Simulation summary

Compound; Symmetry; Functional; Result
cobalt digermanide; C2/m; DFT (r2SCAN); d_NN(Co–Ge) 2.36 Å
TiZnSb; P4/nmm; DFT (r2SCAN); "d_NN(Zn–Sb) 2.72 Å; d_NN(Ti–Zn) 2.82 Å"
Ta11Nb intermetallic; Cmmm; DFT (r2SCAN); "d_NN(Ta–Nb) 2.85 Å; shortest Ta–Ta bond length 2.85 Å"
Tl2PrScTe4 (thallium praseodymium scandium telluride); P2/m; r2SCAN+rVV10; "d_NN(Sc–Te) 2.98 Å; d_NN(Pr–Te) 3.16 Å; d_NN(Tl–Te) 3.35 Å"
La3Ag2Zn2 intermetallic; Immm; DFT (r2SCAN); "shortest Zn–Zn bond length 2.56 Å; d_NN(Ag–Zn) 2.78 Å; d_NN(La–Zn) 3.14 Å"
Ce3PrNd2N6; C2/m; DFT (r2SCAN); "d_NN(Ce–N) 2.50 Å; d_NN(Nd–N) 2.60 Å; d_NN(Pr–N) 2.61 Å"
Y2Au3Ge (yttrium gold germanide); Pmm2; DFT (r2SCAN); "d_NN(Au–Ge) 2.55 Å; shortest Au–Au bond length 2.71 Å; d_NN(Y–Au) 3.08 Å"
MgPt3Si; Cm; DFT (r2SCAN); "d_NN(Pt–Si) 2.32 Å; d_NN(Mg–Pt) 2.77 Å"
hafnium digermanide; Fddd; DFT (r2SCAN); "shortest Ge–Ge bond length 2.70 Å; d_NN(Hf–Ge) 2.73 Å"
Ta2NbAlB8 (tantalum niobium aluminum boride); P6/mmm; DFT (r2SCAN); "shortest B–B bond length 1.76 Å; d_NN(Al–B) 2.39 Å; d_NN(Ta–B) 2.40 Å; d_NN(Nb–B) 2.44 Å"
Sr2Ca(BO3)2; C2/m; DFT (r2SCAN); "d_NN(B–O) 1.37 Å; d_NN(Ca–O) 2.29 Å; d_NN(Sr–O) 2.61 Å"
TaPtSi (tantalum platinum silicide); Pnma; DFT (r2SCAN); "d_NN(Pt–Si) 2.38 Å; d_NN(Ta–Si) 2.65 Å"
NbVSe4 (niobium vanadium selenide); P2/m; r2SCAN+rVV10; "d_NN(V–Se) 2.52 Å; d_NN(Nb–Se) 2.58 Å"
C14H12ClNO2S; P-1; r2SCAN+rVV10; d_NN(C–S) 1.77 Å
Sr2In4Ga3Al; P-4m2; DFT (r2SCAN); "d_NN(In–Ga) 2.65 Å; d_NN(In–Al) 2.79 Å; d_NN(Sr–In) 3.56 Å"
Ra2HgSn; Fm-3m; DFT (r2SCAN); "d_NN(Ra–Hg) 3.76 Å; d_NN(Ra–Sn) 3.76 Å"
MnFeCl4 (manganese iron chloride); C2/m; r2SCAN+U+rVV10; "d_NN(Fe–Cl) 2.49 Å; d_NN(Mn–Cl) 2.53 Å"
Li3TaSeS3; R3m; r2SCAN+rVV10; "d_NN(Ta–S) 2.27 Å; d_NN(Ta–Se) 2.40 Å; d_NN(Li–S) 2.48 Å"
RaVF6; C2/m; r2SCAN+U; "d_NN(V–F) 1.84 Å; d_NN(Ra–F) 2.84 Å"
γ-Nb4N3; I4/mmm; DFT (r2SCAN); d_NN(Nb–N) 2.15 Å
KCuFeCl5 (potassium copper iron chloride); C2/c; r2SCAN+U+rVV10; "d_NN(Fe–Cl) 2.27 Å; d_NN(Cu–Cl) 2.28 Å; d_NN(K–Cl) 3.12 Å"
La2Cu3ZnSn4 intermetallic; P-4m2; DFT (r2SCAN); "d_NN(Cu–Sn) 2.54 Å; d_NN(Zn–Sn) 2.67 Å; d_NN(La–Sn) 3.40 Å"
Ba2Bi2Se5 (barium bismuth selenide); Ima2; r2SCAN+rVV10; "d_NN(Bi–Se) 2.66 Å; d_NN(Ba–Se) 3.21 Å"
CaSnSeS; Pmm2; r2SCAN+rVV10; "d_NN(Sn–S) 2.75 Å; d_NN(Ca–Se) 2.93 Å"
Ag5InF8 (silver indium fluoride); I-4; DFT (r2SCAN); "d_NN(In–F) 2.15 Å; d_NN(Ag–F) 2.36 Å"
CsSiH5; Imma; DFT (r2SCAN); "d_NN(Si–H) 1.54 Å; d_NN(Cs–H) 2.95 Å"
K3CaPu2O9 (potassium calcium plutonium oxide); P-3m1; DFT (r2SCAN); "d_NN(Pu–O) 1.95 Å; d_NN(Ca–O) 2.31 Å; d_NN(K–O) 2.99 Å"
BaAu2Zn2 intermetallic; I4/mmm; DFT (r2SCAN); "d_NN(Au–Zn) 2.64 Å; d_NN(Ba–Au) 3.48 Å"
BaTi8O16 (barium titanium oxide); P-1; r2SCAN+U; "d_NN(Ti–O) 1.86 Å; d_NN(Ba–O) 2.89 Å"
CaAl2SiO6; P1; DFT (r2SCAN); "d_NN(Si–O) 1.62 Å; d_NN(Al–O) 1.71 Å; d_NN(Ca–O) 2.33 Å"
beta-mercuric chromate; -; DFT (r2SCAN); "d_NN(Cr–O) 1.61 Å; d_NN(Hg–O) 2.32 Å"
Ca8Ir2Ga intermetallic; C2/m; DFT (r2SCAN); "d_NN(Ca–Ir) 2.92 Å; d_NN(Ca–Ga) 3.19 Å"